Calculated properties

crystal; space group; theory; spacing between the uppermost valence band and the next one of like spin [eV]; absolute VBM↑–VBM↓ separation [eV]
Li6V2OF11; P1; r²SCAN+U; 0.01; 2.53